Computed values

| Crystal | Symmetry | Method | Result |
|---|---|---|---|
| BaLa2Ta2N6 | I4/mmm | r²SCAN | mean Bader basin volume (Ba) 23.7 Å³; mean Bader basin volume (La) 19.5 Å³; mean Bader basin volume (Ta) 11.8 Å³; mean Bader basin volume (N) 15.2 Å³ |
| SrZrTaIr2 | I-4m2 | r²SCAN | mean Bader basin volume (Sr) 18.3 Å³; mean Bader basin volume (Zr) 14.7 Å³; mean Bader basin volume (Ta) 17.6 Å³; mean Bader basin volume (Ir) 29.8 Å³ |
| Sc3Co | P212121 | r²SCAN | mean Bader basin volume (Sc) 16.0 Å³; mean Bader basin volume (Co) 32.5 Å³ |
| Cd3O2 | Cc | r²SCAN | mean Bader basin volume (Cd) 18.4 Å³; mean Bader basin volume (O) 13.9 Å³ |
| FrReF6 | R-3m | r²SCAN | mean Bader basin volume (Fr) 40.5 Å³; mean Bader basin volume (Re) 10.2 Å³; mean Bader basin volume (F) 17.3 Å³ |
| YCd2 | P6/mmm | r²SCAN | mean Bader basin volume (Y) 18.2 Å³; mean Bader basin volume (Cd) 27.4 Å³ |
| K4MnNp3Te8 | R-3m | r2SCAN+rVV10 | mean Bader basin volume (K) 22.4 Å³; mean Bader basin volume (Mn) 15.3 Å³; mean Bader basin volume (Np) 23.5 Å³; mean Bader basin volume (Te) 48.6 Å³ |
| Mn5GaS8 | F-43m | r²SCAN | mean Bader basin volume (Mn) 10.9 Å³; mean Bader basin volume (Ga) 13.4 Å³; mean Bader basin volume (S) 24.5 Å³ |
| CaCu2Si8O20 | P-421c | r²SCAN | mean Bader basin volume (Ca) 11.7 Å³; mean Bader basin volume (Cu) 11.7 Å³; mean Bader basin volume (Si) 2.7 Å³; mean Bader basin volume (O) 16.7 Å³ |
| Li2TlBi | Fm-3m | r²SCAN | mean Bader basin volume (Li) 4.1 Å³; mean Bader basin volume (Tl) 34.6 Å³; mean Bader basin volume (Bi) 48.6 Å³ |
| BaCaFeF7 | P2/c | r2SCAN+U | mean Bader basin volume (Ba) 23.7 Å³; mean Bader basin volume (Ca) 11.3 Å³; mean Bader basin volume (Fe) 7.1 Å³; mean Bader basin volume (F) 14.2 Å³ |
| Cs2Sb2Se5 | P-1 | r2SCAN+rVV10 | mean Bader basin volume (Cs) 38.9 Å³; mean Bader basin volume (Sb) 29.2 Å³; mean Bader basin volume (Se) 35.1 Å³ |
| HgAs2S4 | C2/m | r2SCAN+rVV10 | mean Bader basin volume (Hg) 23.4 Å³; mean Bader basin volume (As) 17.7 Å³; mean Bader basin volume (S) 24.7 Å³ |
| Sr2CrO5 | C2/m | r²SCAN | mean Bader basin volume (Sr) 18.4 Å³; mean Bader basin volume (Cr) 7.1 Å³; mean Bader basin volume (O) 17.0 Å³ |
| SrAgIn3 | I4mm | r²SCAN | mean Bader basin volume (Sr) 21.6 Å³; mean Bader basin volume (Ag) 26.9 Å³; mean Bader basin volume (In) 28.4 Å³ |
| Nb12InGa3 | Pmmm | r²SCAN | mean Bader basin volume (Nb) 17.3 Å³; mean Bader basin volume (In) 20.5 Å³; mean Bader basin volume (Ga) 17.7 Å³ |
| ScZnGaAl | Pmmm | r²SCAN | mean Bader basin volume (Sc) 11.2 Å³; mean Bader basin volume (Zn) 17.9 Å³; mean Bader basin volume (Ga) 20.9 Å³; mean Bader basin volume (Al) 16.3 Å³ |
| Ca2YScTe4 | P2/m | r2SCAN+rVV10 | mean Bader basin volume (Ca) 14.5 Å³; mean Bader basin volume (Y) 16.9 Å³; mean Bader basin volume (Sc) 13.3 Å³; mean Bader basin volume (Te) 43.5 Å³ |
| YPtGa5 | P4/mmm | r²SCAN | mean Bader basin volume (Y) 14.9 Å³; mean Bader basin volume (Pt) 23.1 Å³; mean Bader basin volume (Ga) 18.2 Å³ |
| Ba7Sn3O2 | Cmmm | r²SCAN | mean Bader basin volume (Ba) 29.3 Å³; mean Bader basin volume (Sn) 54.9 Å³; mean Bader basin volume (O) 16.5 Å³ |
| CsInSiO4 | Imm2 | r²SCAN | mean Bader basin volume (Cs) 38.0 Å³; mean Bader basin volume (In) 15.6 Å³; mean Bader basin volume (Si) 2.8 Å³; mean Bader basin volume (O) 18.4 Å³ |
| AuSnSe2 | R-3m | r²SCAN | mean Bader basin volume (Au) 21.6 Å³; mean Bader basin volume (Sn) 20.7 Å³; mean Bader basin volume (Se) 24.4 Å³ |
| Mo6AlSi | Pm-3 | r²SCAN | mean Bader basin volume (Mo) 16.0 Å³; mean Bader basin volume (Al) 8.0 Å³; mean Bader basin volume (Si) 14.9 Å³ |
| KAu2SbS4 | I222 | r2SCAN+rVV10 | mean Bader basin volume (K) 22.4 Å³; mean Bader basin volume (Au) 27.4 Å³; mean Bader basin volume (Sb) 18.7 Å³; mean Bader basin volume (S) 29.1 Å³ |
| CoPuO4 | Cmmm | r2SCAN+U | mean Bader basin volume (Co) 9.3 Å³; mean Bader basin volume (Pu) 14.0 Å³; mean Bader basin volume (O) 12.4 Å³ |
| Na2YScTe4 | P2/m | r2SCAN+rVV10 | mean Bader basin volume (Na) 10.0 Å³; mean Bader basin volume (Y) 16.1 Å³; mean Bader basin volume (Sc) 12.1 Å³; mean Bader basin volume (Te) 47.6 Å³ |
| CaMg2Pt | Pnma | r²SCAN | mean Bader basin volume (Ca) 15.4 Å³; mean Bader basin volume (Mg) 10.0 Å³; mean Bader basin volume (Pt) 53.6 Å³ |
| SrIn2F8 | C2/m | r²SCAN | mean Bader basin volume (Sr) 16.0 Å³; mean Bader basin volume (In) 10.5 Å³; mean Bader basin volume (F) 12.1 Å³ |
| PdPtAuB | R3m | r²SCAN | mean Bader basin volume (Pd) 15.2 Å³; mean Bader basin volume (Pt) 16.8 Å³; mean Bader basin volume (Au) 19.7 Å³; mean Bader basin volume (B) 5.9 Å³ |
| Sr2Y4Cu2Fe2O13 | C2/c | r2SCAN+U | mean Bader basin volume (Sr) 16.4 Å³; mean Bader basin volume (Y) 12.2 Å³; mean Bader basin volume (Cu) 9.9 Å³; mean Bader basin volume (Fe) 8.4 Å³; mean Bader basin volume (O) 13.5 Å³ |
| FrAgCl4 | C2/c | r2SCAN+rVV10 | mean Bader basin volume (Fr) 40.6 Å³; mean Bader basin volume (Ag) 16.5 Å³; mean Bader basin volume (Cl) 31.2 Å³ |
| Ti5Pd6Sn | Immm | r²SCAN | mean Bader basin volume (Ti) 10.8 Å³; mean Bader basin volume (Pd) 19.6 Å³; mean Bader basin volume (Sn) 18.5 Å³ |